First-principles data

Q: What does r2SCAN give for Al<sub>12</sub>AuSc<sub>4</sub> in Im-3m, #229?
A: The cell volume per atom is 18 Å3/atom.

Q: What does r2SCAN give for Tc<sub>2</sub>MgBa<sub>3</sub>O<sub>9</sub> in P-3m1, #164?
A: The net magnetic moment μ is 0.0 μB per atom.

Q: What does r2SCAN give for Pd<sub>9</sub>Ti<sub>7</sub>Sb<sub>9</sub> in C2, #5?
A: The formation enthalpy is -0.6 eV/atom.

Q: What does r2SCAN give for BaSb<sub>8</sub> in P-1, #2?
A: The net magnetic moment μ is 0.0 μB per atom.

Task: estimate the r2SCAN result for Zn<sub>3</sub>Ni<sub>4</sub>Zr in Pmma, #51.
Answer: Zr 4d partial density of states at the Fermi level per eV per Zr atom 0.52, Ni 3d partial density of states at the Fermi level per eV per Ni atom 0.35 and Zn 3d partial density of states at the Fermi level per eV per Zn atom 0.009

Q: What does r2SCAN give for AlAu<sub>3</sub>Sc<sub>4</sub> in R-3m, #166?
A: The real part of the dielectric function at 633 nm is 1.7 and the imaginary dielectric function ε<sub>2</sub>(633 nm) is 14.

Task: estimate the r2SCAN+rVV10 result for Al<sub>2</sub>Se<sub>3</sub> in P3m1, #156 (300 K).
Answer: median group velocity of heat-carrying phonons along the direction of lowest thermal conductivity 1.8 km s⁻¹ and median lifetime of the phonons responsible for heat conduction along the hardest heat-flow direction 100 ps

Task: estimate the r2SCAN result for a (001)-oriented Au<sub>4</sub>Sr<sub>2</sub>Ge<sub>3</sub>Si surface in P-4m2, #115 (Ge-terminated, with 2 Au beneath).
Answer: work function 4.5 eV

Task: estimate the derived from the RPA on the volume (on r2SCAN's orbitals) result for SnMnIr<sub>2</sub> in I4/mmm, #139.
Answer: density calculated in the random-phase approximation 14.93 g/cm3

Task: estimate the r2SCAN result for AlPO<sub>4</sub> in P2<sub>1</sub>/c, #14.
Answer: bulk modulus 84 GPa
As measured, AlPO4 (α-quartz type, P3121) has a bulk modulus of 29.3 GPa (298 K, adiabatic, Hill average from single-crystal constants, ultrasonic pulse).

Q: What does r2SCAN+U give for NiLiO<sub>2</sub> in C2/m, #12 (temperature: 300) (remark: without scattering by spins)?
A: The phonon thermal conductivity κ<sub>ph</sub> in the direction where it is highest, from the Boltzmann equation with r2SCAN+U at 300 K is 27.94 W m⁻¹ K⁻¹, the r2SCAN+U BTE mean phonon thermal conductivity at 300 K neglecting phonon-isotope scattering is 16.04 W m⁻¹ K⁻¹, the a-axis lattice thermal conductivity κ<sub>lat</sub> at 300 K (r2SCAN+U, phonon BTE) is 13.11 W m⁻¹ K⁻¹, the lattice thermal conductivity along the b axis at 300 K (BTE, r2SCAN+U) is 27.94 W m⁻¹ K⁻¹ and the phonon thermal conductivity in the c direction at 300 K from the BTE with r2SCAN+U force constants is 6.43 W m⁻¹ K⁻¹.

Task: estimate the r2SCAN+rVV10 with HSE06 band edges result for the NaCl(100)/AlP(110) heterojunction, coincidence cell 2.
Answer: valence-band offset (NaCl minus AlP) -2.73 eV and conduction-band offset (NaCl minus AlP) 1.69 eV